Computed values

r2SCAN+rVV10 predicts that K2MnTe2 in Ibam has a conventional cell volume of 709.0 Å³ and a number of formula units Z of 4.